Ge2MgO8Sr3 (space group C2/c), absolute temperature 300 K by DFT (r2SCAN) => cutoff frequency for 50% of the phonon heat transport in 100 nm grains 69 cm^-1, cutoff frequency for 90% of the phonon heat transport in 100 nm grains 346 cm^-1
Mg2MnTe3 (space group Cc), absolute temperature 300 K by r²SCAN+rVV10 => cutoff frequency for 50% of the phonon heat transport in 100 nm grains 42 cm^-1, cutoff frequency for 90% of the phonon heat transport in 100 nm grains 81 cm^-1
NaP2S6Tb (space group P-1), absolute temperature 300 K by DFT (r2SCAN) => cutoff frequency for 50% of the phonon heat transport in 100 nm grains 36 cm^-1, cutoff frequency for 90% of the phonon heat transport in 100 nm grains 159 cm^-1
Au3Bi4Nd3 (space group I-43d), absolute temperature 300 K by r²SCAN+rVV10 => cutoff frequency for 50% of the phonon heat transport in 100 nm grains 30 cm^-1, cutoff frequency for 90% of the phonon heat transport in 100 nm grains 80 cm^-1
Cs2PdC2 (space group P-3m1), at 300 K by DFT (r2SCAN) => cutoff frequency for 50% of the phonon heat transport in 100 nm grains 99 cm^-1, cutoff frequency for 90% of the phonon heat transport in 100 nm grains 241 cm^-1
olivine GeMn2S4, absolute temperature 600 K by DFT (r2SCAN) => cutoff frequency for 50% of the phonon heat transport in 100 nm grains 49 cm^-1, cutoff frequency for 90% of the phonon heat transport in 100 nm grains 115 cm^-1
Ba2CaFeO6 (space group Fm-3m), at 600 K by r²SCAN+U => cutoff frequency for 50% of the phonon heat transport in 100 nm grains 52 cm^-1, cutoff frequency for 90% of the phonon heat transport in 100 nm grains 247 cm^-1
InO4RhZn (space group Imma), absolute temperature 600 K by DFT (r2SCAN) => cutoff frequency for 50% of the phonon heat transport in 100 nm grains 78 cm^-1, cutoff frequency for 90% of the phonon heat transport in 100 nm grains 216 cm^-1
CsNpO8P2 (space group P-3), absolute temperature 300 K by DFT (r2SCAN) => cutoff frequency for 50% of the phonon heat transport in 100 nm grains 43 cm^-1
B2BiMnO6 (space group P-1), absolute temperature 600 K by r²SCAN+U => cutoff frequency for 50% of the phonon heat transport in 100 nm grains 77 cm^-1, cutoff frequency for 90% of the phonon heat transport in 100 nm grains 394 cm^-1
InCrVF6 (space group P312), at 300 K by r²SCAN+U => cutoff frequency for 50% of the phonon heat transport in 100 nm grains 112 cm^-1, cutoff frequency for 90% of the phonon heat transport in 100 nm grains 275 cm^-1
ThRu4P12 (space group Im-3), at 600 K by DFT (r2SCAN) => cutoff frequency for 50% of the phonon heat transport in 100 nm grains 147 cm^-1, cutoff frequency for 90% of the phonon heat transport in 100 nm grains 267 cm^-1
SSe2Zn3 (space group Cc), absolute temperature 300 K by DFT (r2SCAN) => cutoff frequency for 50% of the phonon heat transport in 100 nm grains 59 cm^-1, cutoff frequency for 90% of the phonon heat transport in 100 nm grains 127 cm^-1
CsHoZnTe3 (space group Cmcm), at 300 K by r²SCAN+rVV10 => cutoff frequency for 50% of the phonon heat transport in 100 nm grains 36 cm^-1, cutoff frequency for 90% of the phonon heat transport in 100 nm grains 86 cm^-1
LaOPZn (space group P4/nmm), absolute temperature 600 K by DFT (r2SCAN) => cutoff frequency for 50% of the phonon heat transport in 100 nm grains 80 cm^-1, cutoff frequency for 90% of the phonon heat transport in 100 nm grains 357 cm^-1
As2BaCaMg (space group Cmc2_1), absolute temperature 300 K by r²SCAN+rVV10 => cutoff frequency for 50% of the phonon heat transport in 100 nm grains 58 cm^-1, cutoff frequency for 90% of the phonon heat transport in 100 nm grains 137 cm^-1
Sr4CoNbO8 (space group Cmmm), at 600 K by r²SCAN+U => cutoff frequency for 50% of the phonon heat transport in 100 nm grains 83 cm^-1, cutoff frequency for 90% of the phonon heat transport in 100 nm grains 408 cm^-1
defect chalcopyrite Ga2HgS4 (space group I-4), absolute temperature 300 K by DFT (r2SCAN) => cutoff frequency for 50% of the phonon heat transport in 100 nm grains 43 cm^-1, cutoff frequency for 90% of the phonon heat transport in 100 nm grains 121 cm^-1
LaS2 (space group Pnma), absolute temperature 600 K by DFT (r2SCAN) => cutoff frequency for 50% of the phonon heat transport in 100 nm grains 61 cm^-1, cutoff frequency for 90% of the phonon heat transport in 100 nm grains 141 cm^-1
BiSe3Y (space group R3m), absolute temperature 300 K by r²SCAN+rVV10 => cutoff frequency for 50% of the phonon heat transport in 100 nm grains 47 cm^-1, cutoff frequency for 90% of the phonon heat transport in 100 nm grains 95 cm^-1
GaNd3NiS7 (space group P6_3), absolute temperature 300 K by DFT (r2SCAN) => cutoff frequency for 50% of the phonon heat transport in 100 nm grains 43 cm^-1, cutoff frequency for 90% of the phonon heat transport in 100 nm grains 109 cm^-1
KS4SiYb (space group P2_1), absolute temperature 300 K by DFT (r2SCAN) => cutoff frequency for 50% of the phonon heat transport in 100 nm grains 35 cm^-1, cutoff frequency for 90% of the phonon heat transport in 100 nm grains 75 cm^-1
Cu3VTe2Se2 (space group Cmm2), at 300 K by DFT (r2SCAN) => cutoff frequency for 50% of the phonon heat transport in 100 nm grains 45 cm^-1, cutoff frequency for 90% of the phonon heat transport in 100 nm grains 94 cm^-1
CsNiCl3 (space group P63/mmc), at 300 K by r²SCAN+U+rVV10 => cutoff frequency for 50% of the phonon heat transport in 100 nm grains 82 cm^-1, cutoff frequency for 90% of the phonon heat transport in 100 nm grains 176 cm^-1
BiO8V2Y (space group I-4m2), absolute temperature 600 K by DFT (r2SCAN) => cutoff frequency for 50% of the phonon heat transport in 100 nm grains 63 cm^-1, cutoff frequency for 90% of the phonon heat transport in 100 nm grains 337 cm^-1
As4Ba2CaIn2 (space group C2/m), absolute temperature 600 K by r²SCAN+rVV10 => cutoff frequency for 50% of the phonon heat transport in 100 nm grains 40 cm^-1, cutoff frequency for 90% of the phonon heat transport in 100 nm grains 99 cm^-1
ErKO2 (space group R-3m), absolute temperature 600 K by DFT (r2SCAN) => cutoff frequency for 50% of the phonon heat transport in 100 nm grains 101 cm^-1, cutoff frequency for 90% of the phonon heat transport in 100 nm grains 174 cm^-1
O7RhSbY2 (space group Imma), absolute temperature 300 K by DFT (r2SCAN) => cutoff frequency for 50% of the phonon heat transport in 100 nm grains 83 cm^-1, cutoff frequency for 90% of the phonon heat transport in 100 nm grains 256 cm^-1
Cl3Sc (space group R-3), absolute temperature 300 K by r²SCAN+rVV10 => cutoff frequency for 50% of the phonon heat transport in 100 nm grains 54 cm^-1, cutoff frequency for 90% of the phonon heat transport in 100 nm grains 141 cm^-1
SSeSn (space group P6_3mc), absolute temperature 300 K by r²SCAN+rVV10 => cutoff frequency for 50% of the phonon heat transport in 100 nm grains 67 cm^-1, cutoff frequency for 90% of the phonon heat transport in 100 nm grains 120 cm^-1
CrGdO6Te (space group P-31c), absolute temperature 600 K by r²SCAN+U => cutoff frequency for 50% of the phonon heat transport in 100 nm grains 85 cm^-1, cutoff frequency for 90% of the phonon heat transport in 100 nm grains 329 cm^-1
In2Ga4O9 (space group P-3c1), at 600 K by DFT (r2SCAN) => cutoff frequency for 50% of the phonon heat transport in 100 nm grains 79 cm^-1, cutoff frequency for 90% of the phonon heat transport in 100 nm grains 215 cm^-1